{"formula": "CaNbO3", "sg": "R-3c", "xc": "r²SCAN", "hydrostatic bulk modulus [GPa]": 180}
{"formula": "BaSr5Bi4", "sg": "C2/m", "xc": "HSE", "theoretical band gap [eV]": 0.00}
{"formula": "LaLuO3 (lanthanum lutetium oxide)", "sg": "#148", "xc": "GGA-PBEsol", "volume [Å³/atom]": 15.2}
{"formula": "HfV2O6", "sg": "#12", "xc": "r2SCAN+U", "Neel temperature [K]": 16, "mean field temperature [K]": 64, "Curie Weiss temperature [K]": 58, "magnon bandwidth [meV]": 77, "fastest magnon speed [km/s]": 1.8, "slowest magnon speed [km/s]": 0.62}
{"formula": "Zn2AlPN4", "sg": "I-4", "xc": "TASK", "theoretical smallest direct gap [eV]": 4.776}
{"formula": "Y2Nb4Ga3C3", "sg": "#15", "xc": "r²SCAN", "volume [Å³/atom]": 15.9}
{"formula": "Tb3Cu3Sb4", "sg": "#220", "case": "V_{Tb} defect, in the growth regime where the defect forms most readily", "xc": "r2SCAN with HSE06 band edges", "formation energy with Fermi level at valence band top (charge 0) [eV]": 2.24, "formation energy with Fermi level at valence band top (charge -1) [eV]": 2.26, "formation energy with Fermi level at valence band top (charge -2) [eV]": 2.31, "formation energy with Fermi level at valence band top (charge -3) [eV]": 2.43}
{"formula": "Nd2PdGa12", "sg": "#125", "xc": "r²SCAN", "remark": "metallic, and in good metals electrons carry most of the heat", "bulk over shear modulus": 1.73, "longitudinal sound speed [km/s]": 4.44, "transverse sound speed [km/s]": 2.54, "mean sound speed [km/s]": 2.82, "Debye temperature [K]": 315, "minimum lattice thermal conductivity [W/(m K)]": 0.74}
{"formula": "Ag2CdGeS3Se", "sg": "#8", "xc": "HSE", "remark": "without LO-TO splitting", "top optical phonon [cm-1]": 375}
{"formula": "Ba4CaMg3", "sg": "#47", "xc": "r²SCAN", "energy above hull [meV/atom]": 54, "cohesive energy [eV/atom]": 1.93, "density [g/cm³]": 3.07}
{"formula": "Nb2CrMn3", "sg": "#166", "xc": "r²SCAN", "reflectance (450 nm) [%]": 58, "reflectance (550 nm) [%]": 58, "reflectance (633 nm) [%]": 59, "reflectance (650 nm) [%]": 59}
{"formula": "Pd3AuIn", "sg": "#63", "xc": "r²SCAN", "plasma frequency [eV]": 5.48, "rms Fermi velocity [×10⁵ m/s]": 6.94, "resistivity times mean free path [×10⁻¹⁶ Ω m²]": 11.8, "lowest plasma frequency [eV]": 5.33, "highest plasma frequency [eV]": 5.72, "resistivity times mean free path along best axis [×10⁻¹⁶ Ω m²]": 10.5}
{"formula": "Sc3As2", "sg": "Pnma", "case": "(001) surface, ending in half a plane of As over Sc, Sc, As, Sc, Sc, As, Sc, Sc, 2 As, Sc and Sc", "xc": "r²SCAN", "work function [eV]": 3.68}
{"formula": "cubic CaO(100) with a layered perovskite Ca3Ti2O7(100) overlayer", "xc": "r2SCAN+rVV10", "work of separation [J/m²]": 0.792, "shortest distance across [Å]": 2.32, "interface dipole [eV]": 0.0969}
{"formula": "Y6MnSi2S14", "sg": "#143", "case": "300 K", "xc": "r²SCAN", "lattice thermal conductivity [W/(m K)]": 1.9, "isotopically pure lattice thermal conductivity [W/(m K)]": 1.9, "lattice thermal conductivity in 100 nm grains [W/(m K)]": 1.4, "lattice thermal diffusivity [mm²/s]": 1.1, "isochoric heat capacity [MJ/(m³ K)]": 1.77, "heat capacity weighted anharmonic linewidth percent of frequency": 2.0}
{"formula": "V4W5", "sg": "#12", "xc": "r²SCAN", "states at the Fermi level per eV per atom of its element (V 3d)": 0.82, "states at the Fermi level per eV per atom of its element (W 5d)": 0.36}